DFT results

Compound & Symmetry & Theory & g(EF) [per eV per atom] \\
\hline
Ti2Co6C & Fm-3m & r²SCAN & 0.26 \\
ScHfPdCu & F-43m & r²SCAN & 0.68 \\
Hf4C3As & P63/mmc & r²SCAN & 0.20 \\
Sc4FeAu3 & P4/mmm & r²SCAN & 0.82 \\
Fe2Si & P-3m1 & r²SCAN & 0.27 \\
SrRuO3 & P63/mmc & r²SCAN & 0.27 \\
AuCr2Te4 & Fd-3m & r2SCAN+rVV10 & 0.34 \\
LaPdAuZn & R3m & r²SCAN & 0.48 \\
Ag4InAl2 & P3m1 & r²SCAN & 0.27 \\
Nb2Mn3Ga & C2 & r²SCAN & 0.76 \\
Ag6Al & C2/m & r²SCAN & 0.26 \\
AgInGa & Pmmm & r²SCAN & 0.30 \\
Au3Sb2 & R-3m & r²SCAN & 0.42 \\
EuZrSe3 & Pnma & r²SCAN & 0.43 \\